Calculated properties

Formula, Symmetry, System, Theory, Remark, Result
Mg₃Pd₁₂In, P4/mmm, -, r²SCAN, -, real part of the relative permittivity at 633 nm -5.1; ε_2 at 633 nm 19
TaC(100)/Cd(101̄0), -, -, r2SCAN+rVV10, -, work of separation (WoS) 1.19 J/m²; d_min (film–substrate) 2.45 Å; Φ(film) − Φ(substrate) -0.395 eV
Ce₂Br₅, P2₁/m, -, r2SCAN+U, -, theoretical lowest direct bandgap 0.27 eV
Ca₂InN, Cmcm, holes, HSE06 + SOC, -, 900 K Seebeck coefficient when doped to 1e+18 carriers per cubic centimeter 17 μV/K; 900 K Seebeck coefficient when doped to 1e+19 carriers per cubic centimeter 17 μV/K; 900 K Seebeck coefficient when doped to 1e+20 carriers per cubic centimeter 18 μV/K; 900 K Seebeck coefficient when doped to 1e+21 carriers per cubic centimeter 19 μV/K
Sr₂CrPt₄Ga₃, P4̄m2, -, r²SCAN, -, bulk resistivity times mean free path along the axis where the product is largest 33.3 ×10⁻¹⁶ Ω m²
Y₂NiS, Cmcm, -, r²SCAN, -, real part of the relative permittivity at 633 nm -5.8; ε_2 at 633 nm 13
Ca₃Mn(SO₄)₂(OH)₆·3H₂O, P6₃/mmc, -, HSE, -, theoretical lowest direct bandgap 4.67 eV
Ag₂HgGeTeS₃, Cm, -, r2SCAN+rVV10, -, theoretical minimum vertical band gap in the presence of SOC 0.31 eV
AlGeO₃, P3̄1m, holes, r2SCAN + SOC, -, 900 K Seebeck coefficient when doped to 1e+18 carriers per cubic centimeter 696 μV/K; 900 K Seebeck coefficient when doped to 1e+19 carriers per cubic centimeter 498 μV/K; 900 K Seebeck coefficient when doped to 1e+20 carriers per cubic centimeter 308 μV/K; 900 K Seebeck coefficient when doped to 1e+21 carriers per cubic centimeter 156 μV/K
Sr₃Pt₂Zn₃, Cmcm, -, r²SCAN, -, bare conduction-electron plasma energy E_p 3.12 eV; smallest eigenvalue of the unscreened plasma frequency tensor 2.30 eV; lowest plasmon energy 6.68 eV; Q_LSP (−ε′/ε″) at 633 nm 0.29; solar energy absorption of an opaque layer 41 %; daylight transmission at 10 nm thickness 33 %
LaY₂SnN, P4/mmm, -, r²SCAN, -, bulk modulus B_0 86 GPa
La₄N₃F, Cmmm, -, r²SCAN, -, "ε″ (interband, 0.5 eV) 12; ε″ (interband, 0.75 eV) 15; ε″ (interband, 1 eV) 6.3; ε″ (interband, 1.25 eV) 2.8; ε″ (interband, 1.5 eV) 1.3; ε″ (interband, 2 eV) 1.3"
Sc₃GaTe₆, Cmc2₁, "point defect V_Sc, site 8b at 0.18 0.4 0.11", r2SCAN+rVV10 with HSE06 band edges, -, 0–0 transition energy for hole capture starting from charge state -2 0.61 eV; Franck–Condon relaxation energy on hole trapping by the -2 charge state 0.20 eV; mean phonon energy E_ph for capture of a hole by the -2 charge state 8 meV; lower-bound estimate of the Huang–Rhys parameter S for hole trapping in charge state -2 24.9; classical barrier height E_b for nonradiative h⁺ capture at q = -2 0.21 eV; vertical emission energy for radiative hole capture by the -2 state 0.41 eV
GdNbO₄(010) with a GeSe(001) overlayer, -, -, r2SCAN+rVV10 with HSE06 band edges, 4f levels left out, E_v(film) - E_v(substrate) 3.32 eV; E_c(film) - E_c(substrate) -0.53 eV
Ir2PdZn6, P-31m, -, r²SCAN, -, real part of the relative permittivity at 633 nm -7.8; ε_2 at 633 nm 12
Ge₅Si₂C, Cmm2, -, r²SCAN, -, lowest zone-center optical phonon frequency (negative if imaginary) 96.42 cm-1
HgFe₂Br₈, C2/m, -, r2SCAN+U+rVV10, -, formation energy relative to the convex hull 58 meV/atom; theoretical density 4.60 g/cm3; E_form (SOC) -0.564 eV per atom
LaAgSi₂, P2₁/m, -, r²SCAN, -, reflectivity (450 nm) 49 %; reflectivity (550 nm) 51 %; reflectivity (633 nm) 54 %; reflectivity (650 nm) 53 %
Ca₅Pt₂Sb, I4/mcm, -, r²SCAN, -, mean atoms-in-molecules (AIM) basin volume for Ca 16.2 Å3; mean atoms-in-molecules (AIM) basin volume for Pt 40.6 Å3; mean atoms-in-molecules (AIM) basin volume for Sb 57.9 Å3
W₃Al, Fm3̄m, (211)-oriented surface, r²SCAN, -, E_surf 2.83 J/m²
FeCo₄Ge₃, P4/mmm, -, GGA-PBEsol, -, ⟨d_NN⟩ 2.467 Å; unit-cell parameter a 2.889 Å; lattice parameter c 11.21 Å; mean radius of the first coordination shell around the germanium site 2.609 Å
NaLiC₁₂, Pmmm, spin-orbit: if heavy, r2SCAN with the coupling to phonons, -, Sommerfeld constant from r2SCAN with any spin-orbit coupling correction included 8.81 mJ/(mol K²)
RbLi(BH₄)₂, Cmc2₁, -, r²SCAN, -, mean atoms-in-molecules (AIM) basin volume for Rb 27.4 Å3; mean atoms-in-molecules (AIM) basin volume for Li 3.8 Å3; mean atoms-in-molecules (AIM) basin volume for B 3.9 Å3; mean atoms-in-molecules (AIM) basin volume for H 10.7 Å3
FeTa₃O₆F₆, P2₁/c, -, r2SCAN+U+rVV10, -, formation energy from the elements -3.12 eV per atom